Simulation summary

Calculations on K<sub>2</sub>PtRh<sub>2</sub>O<sub>6</sub> [C2/m] with hybrid DFT (HSE06) yield a calculated band-gap energy of 3.17 eV.
With DFT (r2SCAN), we obtain for Sc<sub>5</sub>Ni<sub>4</sub>Rh [P4/mmm] a plasma energy ħω_p of 5.29 eV, a root-mean-square Fermi velocity of 5.44 ×10⁵ m/s, a bulk resistivity × electron mean free path of 9.98 ×10⁻¹⁶ Ω m², a plasma frequency along the direction where it is lowest of 5.27 eV, a largest principal plasma frequency of 5.32 eV and a ρλ product along the best axis of 9.69 ×10⁻¹⁶ Ω m².
With r²SCAN+D3(BJ), we obtain for BeMn<sub>2</sub>O<sub>8</sub> [P-3m1] (remark: doubtful) a reciprocal of the direction-averaged inverse hole effective mass of 1.973 m_e.
Calculations on BaLaF<sub>5</sub> [P4/mmm] with DFT (r2SCAN) yield a Pugh's ratio B/G of 2.18, a longitudinal acoustic velocity of 4.91 km s⁻¹, a shear sound velocity of 2.62 km s⁻¹, a Debye velocity of 2.93 km s⁻¹, a T<sub>D</sub> of 349 K and a theoretical minimum κ<sub>L</sub> of 0.91 W m-1 K-1.
With DFT (r2SCAN), we obtain for AgZnPO<sub>4</sub> (silver zinc phosphate) [I-4] an E<sub>hull</sub> of 9 meV per atom, an E<sub>coh</sub> of 4.52 eV/atom and a volumetric mass density of 4.49 g/cc.
Calculations on Tb incorporated on the Ge sublattice in Ge3SeS2 [P21/m, #11] (Wyckoff position 2e at (0.12, 0.25, 0.15)) with hybrid DFT (HSE06) (remark: further charges may be stable; 4f levels left out) yield a (+/−) thermodynamic transition level above the valence band edge of 0.84 eV and a (+/−) thermodynamic transition level below the conduction band edge of 0.06 eV.
With DFT (r2SCAN), we obtain for Sr2PdH4 [I4/mmm] (on the lattice of Ca2PdH4) a minimum optical phonon frequency ω<sub>min</sub> at the Γ point (imaginary modes negative) of 116.1 cm-1.
With hybrid DFT (HSE06), we obtain for Ag<sub>3</sub>GeF<sub>7</sub> [R3m] (uniaxial [11-20] strain of -3%) a calculated band-gap energy of 2.60 eV.
With Meep, on r²SCAN+rVV10, we obtain for LuPt<sub>2</sub>CdBi<sub>2</sub> [I-42d] a WGP extinction ratio at 248 nm of 30.5 dB and a wire-grid transmission for the passed polarisation at 248 nm of 44 %.
Calculations on RbSrPdF6 [Imma] with DFT (r2SCAN) yield a m<sub>e</sub>* (DOS) of 5.2 m_e, an effective conduction band density of states (300 K) of 2.9e+20 cm^-3, an energy distance to the next-lowest conduction band with the same spin orientation of 0.00 eV, an effective mass of a hole (m*<sub>h</sub>) of 4.6 m_e, a DOS effective mass m*<sub>DOS</sub> (holes) of 12 m_e and an effective density of states in the valence band at 300 K of 1e+21 cm^-3.
With DFT (PBEsol), we obtain for V<sub>4</sub>SnN<sub>2</sub>Se [P-6m2] a minimum optical phonon frequency ω<sub>min</sub> at the Γ point (imaginary modes negative) of 80.61 cm-1.
Calculations on Sc<sub>3</sub>NiZn<sub>2</sub> [P-3m1] with MS-B86bl yield an E<sub>f</sub> of -0.40 eV/atom.
With DFT (r2SCAN), we obtain for La<sub>2</sub>Pt<sub>5</sub>Al<sub>3</sub> [Ibam] a CIELAB lightness of 76, a CIE a* of 5, a CIELAB yellow-blue coordinate b* of 6 and a C* (CIELAB color) of 8.
Calculations on MgAgAu<sub>4</sub>Zn<sub>2</sub> [R-3m] with DFT (r2SCAN) yield an atomic volume of 16.5 Å³ per atom.
Calculations on AuCoO<sub>2</sub> [P6<sub>3</sub>/mmc] (uniaxial [0001] strain of -0.75%) with DFT (PBEsol) yield a strain energy of 0.583 meV per atom and a σ<sub>uniaxial</sub> (tensile > 0) of -2.300 GPa.
With DFT (r2SCAN), we obtain for the (001) face of MoGe<sub>2</sub>O<sub>6</sub> [C2/c] (d<sub>slab</sub> = 7.9 Å) a ⟨d<sub>NN</sub>⟩ of 1.764 angstrom, a vertical distance between the film's topmost and bottommost nuclei of 7.460 angstrom and a minimum distance between any two atoms of 1.692 angstrom.